| crystal | symmetry | functional | result |
|---|---|---|---|
| hexagonal W₂TaAs₃ | P6̄m2 | r2SCAN+rVV10 | conventional cell volume (6 atoms) 98.46 Å³ |
| monoclinic Hf₂GeSiO₈ | C2/m | PBE | conventional cell volume (24 atoms) 259.1 Å³ |